Calculated properties

crystal, symmetry, theory, remark, result
GePb3C3Sn, Pmm2, SevenNet-l3i5 (machine-learned potential), -, unit cell volume 165.4 Å³; number of atoms in the cell 8
ZnSn2PbSe2S2, Cm, DFT (LDA), -, unit cell volume 396.0 Å³; number of formula units Z 2
SnHf2Se6, P-31m, MACE-MPA-0+D3(BJ) (machine-learned potential), doubtful: it relaxed to a cell whose proportions differ from the given one's by over 8%, unit cell volume (Z = 1) 225.0 Å³
Na6MgCl8, Fm-3m, DFT (r2SCAN), -, unit cell volume 1387 Å³; number of formula units Z 4; volume per atom 23.12 Å³
Rh2NiTi3, P4/mmm, hybrid DFT (HSE06), -, unit cell volume (6 atoms) 85.03 Å³
orthorhombic perovskite rubidium niobate, -, DFT (r2SCAN), -, unit cell volume 137.8 Å³; number of formula units Z 2
HfW2VC4, P4/mmm, DFT (r2SCAN), -, unit cell volume 84.06 Å³; number of atoms in the cell 8; volume per atom 10.51 Å³
AgY, Pm-3m, rev-vdW-DF2, -, unit cell volume 47.04 Å³; number of atoms in the cell 2
AlIn4N5, R3m, PBEsol0, -, unit cell volume (hexagonal axes) 423.3 Å³; number of formula units Z 3
NiSi2, Fm-3m, DFT (LDA), -, unit cell volume (Z = 4) 151.9 Å³
Li4Hf3S8, R-3m, r²SCAN+rVV10, -, "unit cell volume (hexagonal axes, Z = 3) 827.6 Å³; volume per atom 18.39 Å³"
AlZn2SbSe2, Imm2, DFT (r2SCAN), -, unit cell volume 298.9 Å³; number of atoms in the cell 12
PbGe3Si2N8, Pm, DFT (PBE), -, unit cell volume 178.8 Å³; number of atoms in the cell 14; volume per atom 12.77 Å³
SrTe2O7, Imma, DFT (r2SCAN), -, unit cell volume 553.2 Å³; number of formula units Z 4
Al2Ga3As3Sb2, Cm, PET-MAD-S 1.6 (machine-learned potential), -, unit cell volume 503.6 Å³; number of atoms in the cell 20
NiCo3Ti2SiGe3, P1, DFT (PBEsol), -, unit cell volume (Z = 1) 132.9 Å³
KAu2P, I-42d, DFT (PBEsol), -, unit cell volume 478.2 Å³; number of atoms in the cell 16
PtHf6Se2, P-62m, DFT (PBEsol), -, unit cell volume 171.1 Å³; number of atoms in the cell 9; volume per atom 19.01 Å³
SnYLaSe, R3m, DFT (PBEsol), -, "unit cell volume (hexagonal axes, 12 atoms) 339.9 Å³; volume per atom 28.33 Å³"
GdNi2Ge2, I4/mmm, DFT (PBE), -, unit cell volume (Z = 2) 165.2 Å³
hcp cadmium, -, DFT (PBEsol), -, unit cell volume 41.02 Å³; number of atoms in the cell 2
Cr8Al3C, P422, PET-OMat-S (machine-learned potential), -, unit cell volume 143.7 Å³; number of atoms in the cell 12
cubic strontium titanate, Pm-3m, DFT (LDA), -, unit cell volume (Z = 1) 57.41 Å³
Ge2SiAs, R-3m, r²SCAN+D4, -, unit cell volume (hexagonal axes) 541.2 Å³; number of formula units Z 6